{"compound": "rhombohedral LaGaO3", "space_group": "R-3c", "system": "Ga vacancy", "method": "HSE06 hybrid DFT", "transition level above valence band (+2/+1) [eV]": 0.63, "transition level below conduction band (+2/+1) [eV]": 4.84, "transition level above valence band (+1/-1) [eV]": 1.35, "transition level below conduction band (+1/-1) [eV]": 4.12, "transition level above valence band (-1/-3) [eV]": 1.36, "transition level below conduction band (-1/-3) [eV]": 4.11}
{"compound": "strontium zinc silicate", "space_group": "P-421m, no. 113", "system": "oxygen vacancy defect, 4e (0.36, 0.86, 0.74)", "method": "r²SCAN with HSE06 band edges", "remark": "further charges may be stable", "transition level above valence band (+2/+1) [eV]": 2.74, "transition level below conduction band (+2/+1) [eV]": 3.07, "transition level above valence band (+1/0) [eV]": 2.77, "transition level below conduction band (+1/0) [eV]": 3.04}
{"compound": "monoclinic ZrO2", "space_group": "P21/c", "system": "Sr on Zr's site next to Sr on Zr's site", "method": "HSE06 hybrid DFT", "remark": "the host may rearrange around Sr_Zr–Sr_Zr(0); the host may rearrange around Sr_Zr–Sr_Zr(-2)", "transition level above valence band (0/-2) [eV]": 1.46, "transition level below conduction band (0/-2) [eV]": 3.75}
{"compound": "CaP4O11", "space_group": "Cmce, no. 64", "system": "interstitial hydrogen", "method": "r²SCAN with HSE06 band edges", "transition level above valence band (+1/-1) [eV]": 3.99, "transition level below conduction band (+1/-1) [eV]": 3.41}